Ni2MgTb5 (I4/mcm)
functional: r2SCAN
remark: 4f moments left out
total magnetic moment: 0.00 μB/formula unit

Al8CoSc2 (P4/mmm)
functional: r2SCAN
total magnetic moment: 0.00 μB/formula unit

PtPrAs (P6_3/mmc)
functional: r²SCAN+rVV10
remark: 4f moments left out
total magnetic moment: 0.00 μB/formula unit

HgSb2 (I4_122)
functional: r²SCAN+rVV10
total magnetic moment: 0.00 μB/formula unit

SnCr2Te5 (P2_1/m)
functional: r²SCAN+rVV10
remark: the magnetic order is undecided
total magnetic moment: 0.00 μB/formula unit

Sr10O26P6 (P-3)
functional: r2SCAN
total magnetic moment: 0.00 μB/formula unit

Zr3Ca2O8 (C2/m)
functional: r²SCAN0
total magnetic moment: 0.00 μB/formula unit

stannite HgCu2GeTe4
functional: r²SCANh
total magnetic moment: 0.00 μB/formula unit

sodium yttrium fluoride (P3)
functional: r²SCAN0
total magnetic moment: 0.00 μB/formula unit

GdAg12Cd11ZnGa11Te36 (Cm)
functional: r²SCAN+rVV10
remark: the magnetic order is undecided
total magnetic moment: 7.00 μB/formula unit

CuNiCo (Imm2)
functional: r2SCAN
remark: another spin order may be lower
total magnetic moment: 2.54 μB/formula unit

Ba2NiWO6 (Fm-3m)
functional: AM05
remark: in its own antiferromagnetic order
total magnetic moment: 0.00 μB/formula unit

Si2BP (P222_1)
functional: r²SCAN+rVV10
total magnetic moment: 0.00 μB/formula unit

Cr4CoNiS8 (F-43m)
functional: r2SCAN
total magnetic moment: 7.0 μB/formula unit

bismuth selenoiodide (Pnma)
functional: r²SCAN+rVV10
total magnetic moment: 0.00 μB/formula unit

NiFe2B (I-4)
functional: PBEsol
total magnetic moment: 3.83 μB/formula unit